Calculated properties

RbCuBeSe₂ (I4̄m2, #119); r2SCAN; theoretical band gap Eg 1.93 eV
Cs₂NiCl₆ (Fm3̄m, #225); r²SCAN+rVV10; theoretical band gap Eg 0.88 eV
Rb₃As (rubidium arsenide) (Fm3̄m, #225); r²SCAN+rVV10; theoretical band gap Eg 0.94 eV
Ti4C3N (Cmmm); r2SCAN; theoretical band gap Eg 0.00 eV
TaTi₂SnSe₈ (P2/m, #10), 4 GPa; PBE+D3(BJ); theoretical band gap Eg 0.00 eV
Be₂AlAsSe₂ (Pmn2₁, #31), start: r²SCAN; GW (G₀W₀@r²SCAN); theoretical band gap Eg 2.55 eV
CaBe₂P₂ (P3̄m1, #164); GW (G₀W₀@PBE); theoretical band gap Eg 1.56 eV
LaPtGe (I4₁md, #109); r2SCAN; theoretical band gap Eg 0.00 eV; vs measured: band gap = 0 eV (tI12 (LaPtSi type), a metal, no gap)
ordered Si₀.₅Sn₀.₅ (P6̄m2, #187), ε_biax = +0.75% in the (0001) plane; HSE06; theoretical band gap Eg 0.59 eV
RbHg₃Te (P6̄m2, #187); r2SCAN; theoretical band gap Eg 0.00 eV
RaBaSb (I4/mmm); r²SCAN+rVV10; theoretical band gap Eg 0.00 eV
CdVO₃Cl (Pnma, #62); r2SCAN; theoretical band gap Eg 2.95 eV
Cu₂S (copper(I) sulfide) (P42₁2, #90); r²SCAN+D4; theoretical band gap Eg 0.00 eV; vs measured: Cu2S (chalcocite, orthorhombic): band gap = 1.2 eV (direct)
ordered Sn₀.₅Si₀.₅O₂ (I4₁/amd, #141), non-spin-polarized; r2SCAN; theoretical band gap Eg 3.16 eV
LiMgH₃ (R3c, #161); DD-RSH-CAM; theoretical band gap Eg 6.40 eV
RbMn₂ScS₄ (Cmme, #67); r²SCAN+rVV10; theoretical band gap Eg 1.61 eV
Cs₂Pt₂Sn (Immm, #71); PBE; theoretical band gap Eg 0.00 eV
ScSiB₃O₈ (P2₁/c, #14); HSE06; theoretical band gap Eg 5.64 eV
Cs2AgBiCl6 double perovskite (Fm-3m); r2SCAN; theoretical band gap Eg 2.20 eV; vs measured: band gap = 2.77 eV (double perovskite)
Ac₂O₂Te (Amm2, #38); DD-r²SCANH with spin-orbit coupling; theoretical band gap Eg 3.29 eV
Rb₂NaNiF₆ (I4/mmm, #139); r²SCAN+U; theoretical band gap Eg 1.13 eV
La₂HgS₂Br₄ (C2/m, #12); DD-r²SCANH with spin-orbit coupling; theoretical band gap Eg 4.05 eV
Hf4S7Se (P3m1); PBE0@PBE; theoretical band gap Eg 1.91 eV
MgCoBeH₅ (P4/nmm, #129), non-spin-polarized; r2SCAN; theoretical band gap Eg 0.38 eV
Pb₃P₂S₈ (P2₁3, #198); HSE06; theoretical band gap Eg 3.00 eV; vs measured: band gap = 2.4 eV (cubic, indirect)
Ti2InB2 (P-6m2); r²SCAN+rVV10; theoretical band gap Eg 0.00 eV
LiSiNO (Pca21), -3.6% uniaxial strain along [010], other dimensions held; PBE; theoretical band gap Eg 5.53 eV
cubic zinc selenide, uniaxial strain ε = -0.8% along [001]; HSE06; theoretical band gap Eg 2.50 eV; vs measured: unstrained ZnSe (sphalerite, F-43m): band gap = 2.58 eV (at Γ)
LuBr₃ (lutetium bromide) (R3̄, #148); DD-r²SCANH with spin-orbit coupling; theoretical band gap Eg 6.24 eV
L12 scandium trialuminide(111), d_slab = 9.4 Å; LDA; theoretical band gap Eg 0.00 eV
BiBTeO₅ (P1, #1); HSE06; theoretical band gap Eg 3.60 eV
Cs2CaSn4 (C2/c); HSE06; theoretical band gap Eg 1.37 eV